Computed values

* C4H12Cu2F4N2O4 (space group C2/c): HSE max. abs. magnetic moment per Cu atom (within atomic spheres) 0.81 Bohr magnetons
* Ti4BBi2 (space group I4/mcm): r²SCAN shortest Ti–B bond length 2.38 Å, shortest Ti–Bi bond length 2.88 Å
* Sr6Au2N (space group P2_1/c): r²SCAN volume 33.8 A^3/atom
* BaLaCuS3 (space group Pnma): r²SCAN average electron effective mass 0.86 m0
* BaCrF6 (space group R-3m), spins ferromagnetic: SOGGA (remark: doubtful: it includes the strain energy of another functional's geometry) ΔEf -3.04 eV per atom
* Ba2PdAs2 (space group C2/m): r2SCAN+rVV10 As 4p orbital occupancy per atom 4.3, normalized first moment of the occupied As 4p projected density of states about EF -1.94 eV
* difluorochloronium hexafluoroarsenate ((ClF2)(AsF6)) (space group C2/c): r2SCAN+rVV10 elastic stiffness constant C46 -2.2 GPa
* GaVO4 (space group Cmcm): r²SCAN r.m.s. amplitude of vibration of gallium parallel to the a axis at 298 K 0.070 Å, RMS atomic displacement (Ga, b axis, 298 K) 0.071 Å, √⟨u_c²⟩ of Ga at 298 K 0.062 Å, r.m.s. amplitude of vibration of vanadium parallel to the a axis at 298 K 0.057 Å, RMS atomic displacement (V, b axis, 298 K) 0.061 Å, √⟨u_c²⟩ of V at 298 K 0.068 Å